DFT results

cubic V6RhNi (Pm-3); LDA; conventional cell volume (8 atoms): 99.00 Å³